DD-RSH-CAM predicts that Se on Sb's site in SbAs3Se6 [P21/m] has a (-1/+1) level relative to the valence band maximum of 0.17 eV and a (-1/+1) level's depth below the conduction band minimum of 0.70 eV.
r2SCAN with HSE06 band edges predicts that chlorine incorporated on the oxygen sublattice in antipolar orthorhombic zirconia (site 8c at 0.13 0.71 0.37) (remark: further charges may be stable) has a (0/+1) level relative to the valence band maximum of 4.77 eV and a donor ionization energy (0/+1) of 0.61 eV.
DFT-HSE06 gives aluminum on the zinc site in Al2GeN4Zn [I-42m] a (0/+1) level relative to the valence band maximum of 4.18 eV and a donor ionization energy (0/+1) of 0.05 eV.
DFT-HSE06 gives Ge on P's site in SrCaP2 [P-62m] (site 2e at 0 0 0.19) a (0/+1) level relative to the valence band maximum of 0.10 eV, a donor ionization energy (0/+1) of 1.03 eV, an acceptor ionization energy (-1/0) of 0.56 eV and a (-1/0) level's depth below the conduction band minimum of 0.58 eV.